Simulation summary

formula, space group, system, measured, method, remark, result
Mn2CoGe, "F-43m, No. 216", -0.75% uniaxial strain along [001], -, DFT (PBEsol), doubtful, min. optical phonon freq. at Γ (imag. as negative) 218.1 cm^-1
SnHfO4, "Pmn21, No. 31", -, -, DFT (r2SCAN), -, min. optical phonon freq. at Γ (imag. as negative) 88.07 cm^-1; direction-averaged lattice contribution to the thermal conductivity at 300 K 22.55 W/(m K)
Y2Se3, "R-3c, No. 167", -, -, B3PW91, -, min. optical phonon freq. at Γ (imag. as negative) 64.52 cm^-1
Fe2Ni3, I4/mmm, -, -, EAM (force field), -, min. optical phonon freq. at Γ (imag. as negative) 123.9 cm^-1
VN, "P-62m, No. 189", -, -, DFT (r2SCAN), -, min. optical phonon freq. at Γ (imag. as negative) 243.1 cm^-1
Ba2IrCu, "R3m, No. 160", at 2 GPa, -, PET-OMAD-S (machine-learned potential), -, min. optical phonon freq. at Γ (imag. as negative) 67.19 cm^-1
Hf3PtSe8, "P-3m1, No. 164", +1.6% biaxial strain in the (0001) plane, -, HSE06+D3(BJ), -, min. optical phonon freq. at Γ (imag. as negative) 20.02 cm^-1
BaY2O4, "Fd-3m, No. 227", -, "BaY2O4 (orthorhombic, Pnma): thermal conductivity 3.1 W/(m K) (298 K)", DFT (r2SCAN), -, "min. optical phonon freq. at Γ (imag. as negative) 111.0 cm^-1; direction-averaged lattice contribution to the thermal conductivity at 300 K 9.139 W/(m K); mean phonon thermal conductivity κph at 300 K, excluding phonon-isotope scattering 9.158 W/(m K)"
Ga7N2P2As3, R3m, "+1.5% biaxial strain in the (0001) plane, other dimensions held", -, DFT (r2SCAN), -, min. optical phonon freq. at Γ (imag. as negative) 39.26 cm^-1
CrAu3, "Pm-3m, No. 221", -, -, rVV10, -, min. optical phonon freq. at Γ (imag. as negative) 75.26 cm^-1
ordered W0.75Mo0.25Ta2, "Immm, No. 71", at 4 GPa, -, DFT (PBEsol), -, min. optical phonon freq. at Γ (imag. as negative) 105.9 cm^-1
CdZnSeTe, "P3m1, No. 156", -, -, Stillinger-Weber (force field), -, min. optical phonon freq. at Γ (imag. as negative) 28.65 cm^-1
InAl3PAs3, "Pmm2, No. 25", at 8 GPa, -, DFT (PBEsol), -, min. optical phonon freq. at Γ (imag. as negative) 40.01 cm^-1
Mg2CaBN3, P63/mmc, -, -, hybrid DFT (HSE06), -, min. optical phonon freq. at Γ (imag. as negative) 48.17 cm^-1
CdZn3Te4, R3m, +1.5% uniaxial strain along [11-20], -, DFT (PBEsol), -, min. optical phonon freq. at Γ (imag. as negative) 27.67 cm^-1
Cs2LiInI4, "P2/m, No. 10", -, -, DFT (PBEsol), -, min. optical phonon freq. at Γ (imag. as negative) -85.52 cm^-1; average high-frequency dielectric constant 3.992; mean long-wavelength refractive index 1.998
Ca3AuN, Pm-3m, -, -, hybrid DFT (HSE06), -, min. optical phonon freq. at Γ (imag. as negative) 71.42 cm^-1
NaIrS2, "P-3m1, No. 164", -, -, PET-OMat-S (machine-learned potential), -, "min. optical phonon freq. at Γ (imag. as negative) 109.6 cm^-1; direction-averaged lattice contribution to the thermal conductivity at 300 K 14.21 W/(m K); phonon thermal conductivity perpendicular to the c-axis at 300 K 20.16 W/(m K); κL,c(300 K) 2.312 W/(m K); mean phonon thermal conductivity κph at 300 K, excluding phonon-isotope scattering 14.32 W/(m K)"
CuInSnTe4, "I-4, No. 82", -, -, DFT-LDA, -, min. optical phonon freq. at Γ (imag. as negative) 49.35 cm^-1
SrPt2In2, "I4/mmm, No. 139", -, -, DFT (PBEsol), -, "min. optical phonon freq. at Γ (imag. as negative) 77.28 cm^-1; ρab (phonon-limited, 300 K) 12.35 μΩ-cm; c-axis ρe-ph at 300 K 14.13 μΩ-cm; e-ph coupling constant 0.394; electronic mean free path ℓ at 300 K 9.681 nm"
graphite (C), "P63/mmc, No. 194", +1.2% shear strain between [11-20] and [0001], -, r2SCAN+rVV10, -, min. optical phonon freq. at Γ (imag. as negative) 47.02 cm^-1
CaCu, Cmcm, on the lattice of SrCu, -, DFT (r2SCAN), -, min. optical phonon freq. at Γ (imag. as negative) 96.81 cm^-1; e-ph coupling constant 0.275; electronic mean free path ℓ at 300 K 13.62 nm
Hg2Zn3STe4, "R3m, No. 160", on the lattice of Cd2Zn3STe4, -, DFT (PBEsol), "doubtful: differences from other cells or methods may come from unequal k-meshes, smearings or other settings", min. optical phonon freq. at Γ (imag. as negative) 17.84 cm^-1
WRh3, I4/mmm, -, -, hybrid DFT (HSE06), -, min. optical phonon freq. at Γ (imag. as negative) 89.27 cm^-1
BeCdSeTe, "Pmm2, No. 25", +1.5% biaxial strain in the (100) plane, -, DFT-LDA, -, min. optical phonon freq. at Γ (imag. as negative) 67.89 cm^-1
Fr2TlGaCl6, "Fm-3m, No. 225", on the lattice of Fr2TlInCl6, -, PET-MAD-S 1.6+D3(BJ) (machine-learned potential), -, min. optical phonon freq. at Γ (imag. as negative) 32.20 cm^-1
Ti4PtAg, "P4/mmm, No. 123", -, -, hybrid DFT (HSE06), -, min. optical phonon freq. at Γ (imag. as negative) 86.54 cm^-1
ScPb2TaO6, Amm2, -, -, PET-OMAD-S (machine-learned potential), -, min. optical phonon freq. at Γ (imag. as negative) 40.76 cm^-1
YScIn2N4, "P4mm, No. 99", -, -, MACE-MPA-0 (machine-learned potential), -, min. optical phonon freq. at Γ (imag. as negative) 92.67 cm^-1
CoRh, "Amm2, No. 38", on the lattice of FeCo, -, MACE-MPA-0 (machine-learned potential), -, min. optical phonon freq. at Γ (imag. as negative) 171.5 cm^-1
CsScS2, P63/mmc, -1.5% uniaxial strain along [1-100], -, MACE-MPA-0+D3(BJ) (machine-learned potential), -, min. optical phonon freq. at Γ (imag. as negative) 52.53 cm^-1
AlB3P2Sb2, "Cmm2, No. 35", at 6 GPa, -, DFT-LDA, -, min. optical phonon freq. at Γ (imag. as negative) 100.7 cm^-1